Calculations on Sn3Ge4C [P3m1] with MACE-MPA-0 (machine-learned potential) yield a unit-cell volume (Z = 1) of 193.5 Å³.
With DFT-PBEsol, we obtain for NaRb<sub>5</sub>O<sub>2</sub>Te [No. 123] a unit-cell volume (9 atoms) of 312.1 Å³ and a volume per atom of 34.68 Å³.
With DFT-r2SCAN, we obtain for LiIn2AlF6 [Fm-3m] a unit-cell volume (40 atoms) of 535.2 Å³.
Calculations on orthorhombic cesium tin tribromide [No. 62] with DFT-PBE yield a unit-cell volume (20 atoms) of 808.2 Å³.
Calculations on InZn<sub>2</sub>N [No. 194] with PET-MAD-S 1.6 (machine-learned potential) yield a unit-cell volume (8 atoms) of 119.2 Å³.
Calculations on Li12Nb4O15(O2) [Cm] with DFT-HSE06 yield a unit-cell volume (66 atoms) of 613.1 Å³.
Calculations on SnPb<sub>3</sub>Ca [No. 65] with DFT-r2SCAN yield a unit-cell volume (Z = 4) of 589.0 Å³.
With DFT-r2SCAN, we obtain for Be<sub>3</sub>Ta<sub>2</sub>Sb [No. 194] a unit-cell volume of 160.4 Å³, a number of atoms in the cell of 12 and a volume per atom of 13.37 Å³.
Calculations on ErMoB4 [Pbam] with DFT-r2SCAN yield a unit-cell volume (24 atoms) of 249.6 Å³.
Calculations on MgHfIr2 [P4/mmm] with DFT-r2SCAN yield a unit-cell volume of 64.36 Å³, a number of formula units Z of 1 and a volume per atom of 16.09 Å³.
Calculations on Ga<sub>4</sub>PdSr [No. 63] with DFT-r2SCAN yield a unit-cell volume (24 atoms) of 470.2 Å³ and a volume per atom of 19.59 Å³.
Calculations on AuSb<sub>3</sub>I<sub>12</sub>Br<sub>8</sub>Cl<sub>24</sub> [No. 2] with rev-vdW-DF2 yield a unit-cell volume of 1561 Å³ and a number of formula units Z of 1.
With DFT (LDA), we obtain for CdPbSSe [No. 160] a unit-cell volume (hexagonal axes) of 276.4 Å³ and a number of formula units Z of 3.
With WC, we obtain for PtTa<sub>5</sub> [No. 65] a unit-cell volume of 205.9 Å³, a number of atoms in the cell of 12 and a volume per atom of 17.16 Å³.
With DFT-r2SCAN, we obtain for MnCu<sub>2</sub>Te<sub>4</sub> [No. 74] a unit-cell volume of 692.2 Å³, a number of formula units Z of 4 and a volume per atom of 24.72 Å³.
Calculations on CdBa<sub>2</sub>H<sub>6</sub> [No. 225] with optB88-vdW yield a unit-cell volume of 545.9 Å³ and a number of formula units Z of 4.
With MACE-MPA-0 (machine-learned potential), we obtain for PtSr<sub>2</sub>O<sub>2</sub>S<sub>2</sub> [No. 139] a unit-cell volume (14 atoms) of 269.0 Å³.
Calculations on cubic perovskite CaFeO3 [Pm-3m] with rSCAN yield a unit-cell volume of 52.58 Å³ and a number of formula units Z of 1.
Calculations on NaPVO4 [I-4] with r²SCAN+D3(BJ) yield a unit-cell volume of 192.7 Å³ and a number of formula units Z of 2.
Calculations on IrOs<sub>3</sub>B<sub>4</sub> [No. 187] with DFT-PBEsol yield a unit-cell volume of 82.32 Å³, a number of atoms in the cell of 8 and a volume per atom of 10.29 Å³.
With PET-OMat-S (machine-learned potential), we obtain for NiBa<sub>2</sub>Ge<sub>2</sub>O<sub>7</sub> [No. 113] a unit-cell volume (24 atoms) of 406.1 Å³.
With DFT-r2SCAN, we obtain for Ni2Ge [Pnma] a unit-cell volume (12 atoms) of 138.7 Å³.
Calculations on Ga2AlN2P [P3m1] with MS-PBEl yield a unit-cell volume of 166.3 Å³, a number of formula units Z of 2 and a volume per atom of 13.86 Å³.
With r²SCAN+rVV10+SOC, we obtain for TiRu<sub>4</sub>Nb<sub>3</sub> [No. 139] a unit-cell volume of 245.4 Å³ and a number of formula units Z of 2.
With MACE-MPA-0 (machine-learned potential), we obtain for Sc<sub>2</sub>Ge [No. 129] a unit-cell volume of 124.4 Å³ and a number of atoms in the cell of 6.
With DFT-PBEsol, we obtain for Ga<sub>2</sub>In<sub>3</sub>NAs<sub>4</sub> [No. 8] a unit-cell volume of 458.8 Å³, a number of atoms in the cell of 20 and a volume per atom of 22.94 Å³.
With r²SCAN+rVV10, we obtain for SnPb [No. 123] a unit-cell volume of 57.58 Å³, a number of formula units Z of 1 and a volume per atom of 28.79 Å³.
Calculations on Mo<sub>2</sub>WCrS<sub>8</sub> [No. 63] with HSE06+D3 yield a unit-cell volume of 793.4 Å³ and a number of formula units Z of 4.
With rev-vdW-DF2, we obtain for PdTi<sub>3</sub> [No. 139] a unit-cell volume (Z = 2) of 128.3 Å³ and a volume per atom of 16.04 Å³.
Calculations on Ni<sub>3</sub>ScGe<sub>2</sub> [No. 194] with DFT-r2SCAN yield a unit-cell volume (Z = 2) of 161.8 Å³ and a volume per atom of 13.48 Å³.
With AM05, we obtain for RuRh2Al3 [P4/mmm] a unit-cell volume of 78.55 Å³ and a number of atoms in the cell of 6.
With PBE+D3(BJ), we obtain for LaI3 [R-3] a unit-cell volume (hexagonal axes) of 1108 Å³, a number of formula units Z of 6 and a volume per atom of 46.17 Å³.